SrB2O4 [Pbcn] by r²SCAN+rVV10 → magnetic moment per formula unit 0.00 μB
GdMgZn [P6̄2m, no. 189] by GGA-PBE → net magnetic moment 7.53 μB/formula unit
BaGd2PdO5 [P4/mbm] by HSE03 (remark: other calculations of this phase find no net moment) → total spin moment 14.00 μB/formula unit
Mo3WPt6Au6 [I4mm] by GGA-PBEsol (remark: another spin order may be lower) → net magnetic moment 7.30 μB per formula unit
LuCoAl [Pnma] by r²SCAN → magnetic moment 0.00 μB/formula unit
V2HfMoO8 [Cmm2] by r²SCAN (remark: doubtful: the run may have ended in a false, metastable or unconverged electronic or spin state; another spin order may be lower) → net magnetic moment 3.54 μB per formula unit
CrTiO₄ [Cmmm, no. 65] by GGA-PBE → magnetic moment 2.00 μB/formula unit
NaAlSe₂ [I4̄2d, no. 122] by r²SCAN → net magnetic moment per formula unit 0.00 μB